Computed values

Q: What does r2SCAN+rVV10 give for the (001) monoclinic Mg₂Sn₂AsP₃ surface [C2, monoclinic] (half a layer of As termination above Mg, from the bulk band edges)?
A: The conduction band minimum below the vacuum level is 3.29 eV.

Task: estimate the r2SCAN result for tetragonal SrCaIr₂Si₂ [P4mm, tetragonal].
Answer: volume per atom 22.0 Å3/atom